Simulation summary

compound & symmetry & theory & remark & result \\
\hline
PtNiMnNb & Pmmm & r2SCAN & - & energy above the convex hull 95 meV atom⁻¹; cohesive energy per atom 5.41 eV atom⁻¹; DOS at the Fermi level 0.30 per eV per atom; Sommerfeld parameter γ from the bare DOS at E$_{F}$ 2.84 mJ/(mol K²); calculated density 11.95 g/cm³; formation energy E$_{f}$ calculated with spin–orbit coupling (SOC) -0.410 eV atom⁻¹ \\
Ru$_{2}$MgO$_{6}$ & P4$_{2}$/mnm & r2SCAN & - & 50 K vibrational entropy 4.5 J/(mol K); 100 K vibrational entropy 23.4 J/(mol K); 200 K vibrational entropy 81.0 J/(mol K); 298 K vibrational entropy 138.6 J/(mol K); 600 K vibrational entropy 270.0 J/(mol K); 1000 K vibrational entropy 378.0 J/(mol K) \\
Bi$_{2}$In$_{8}$Au & C2/m & r2SCAN & - & energy above the convex hull 79 meV atom⁻¹; cohesive energy per atom 2.51 eV atom⁻¹; DOS at the Fermi level 0.41 per eV per atom; Sommerfeld parameter γ from the bare DOS at E$_{F}$ 10.7 mJ/(mol K²); calculated density 8.06 g/cm³; formation energy E$_{f}$ calculated with spin–orbit coupling (SOC) -0.041 eV atom⁻¹ \\
RhNi$_{2}$Fe & I$\bar{4}$m2 & r2SCAN & - & energy above the convex hull 46 meV atom⁻¹; cohesive energy per atom 4.94 eV atom⁻¹; DOS at the Fermi level 0.77 per eV per atom; Sommerfeld parameter γ from the bare DOS at E$_{F}$ 7.32 mJ/(mol K²); calculated density 9.63 g/cm³ \\
Ni$_{2}$PTe$_{2}$ & P6$_{3}$/mmc & r2SCAN+rVV10 & - & energy above the convex hull 79 meV atom⁻¹; cohesive energy per atom 3.94 eV atom⁻¹; DOS at the Fermi level 0.50 per eV per atom; Sommerfeld parameter γ from the bare DOS at E$_{F}$ 5.85 mJ/(mol K²); calculated density 6.85 g/cm³; formation energy E$_{f}$ calculated with spin–orbit coupling (SOC) -0.267 eV atom⁻¹ \\
CuY$_{2}$P & Amm2 & r2SCAN & - & energy above the convex hull 89 meV atom⁻¹; cohesive energy per atom 4.85 eV atom⁻¹; DOS at the Fermi level 0.49 per eV per atom; Sommerfeld parameter γ from the bare DOS at E$_{F}$ 4.64 mJ/(mol K²); calculated density 5.40 g/cm³ \\
In$_{2}$Cu$_{2}$TeS$_{3}$ & C2 & r2SCAN & - & 50 K vibrational entropy 43.2 J/(mol K); 100 K vibrational entropy 110.4 J/(mol K); 200 K vibrational entropy 216.0 J/(mol K); 298 K vibrational entropy 287.2 J/(mol K); 600 K vibrational entropy 422.4 J/(mol K); 1000 K vibrational entropy 523.2 J/(mol K) \\
L12 Co$_{3}$V & - & r2SCAN & - & isochoric heat capacity C$_{V}$ at T = 50 K 13.6 J/(mol K); isochoric heat capacity C$_{V}$ at T = 100 K 51.2 J/(mol K); isochoric heat capacity C$_{V}$ at T = 200 K 82.8 J/(mol K); isochoric heat capacity C$_{V}$ at T = 298 K 91.6 J/(mol K); isochoric heat capacity C$_{V}$ at T = 600 K 97.6 J/(mol K); isochoric heat capacity C$_{V}$ at T = 1000 K 99.2 J/(mol K) \\
ZrPdIn & P-62m & r2SCAN & - & energy above the convex hull 7 meV atom⁻¹; cohesive energy per atom 4.74 eV atom⁻¹; DOS at the Fermi level 0.44 per eV per atom; Sommerfeld parameter γ from the bare DOS at E$_{F}$ 3.12 mJ/(mol K²); calculated density 8.90 g/cm³ \\
Zn$_{3}$Ru & I4/mmm & PBEsol+DMFT & - & Sommerfeld coefficient γ 5.012 mJ/(mol K²) \\
RuIrSi2 & Cm & r2SCAN & - & energy above the convex hull 100 meV atom⁻¹; cohesive energy per atom 6.28 eV atom⁻¹; DOS at the Fermi level 0.30 per eV per atom; Sommerfeld parameter γ from the bare DOS at E$_{F}$ 2.80 mJ/(mol K²); calculated density 11.22 g/cm³; formation energy E$_{f}$ calculated with spin–orbit coupling (SOC) -0.581 eV atom⁻¹ \\
non-crystalline Hf$_{0.82}$Sc$_{0.18}$O$_{1.3}$N$_{0.41}$ & - & r2SCAN+rVV10 & a learned potential made the glass & S$_{vib}$(300 K) 2.43 k_B per atom; phonon zero-point energy 67.5 meV atom⁻¹ \\